DFT results

* RbCu2(CN)3·H2O [P21/c]: r2SCAN+rVV10 unit cell volume 701.3 Å³, number of atoms in the cell 48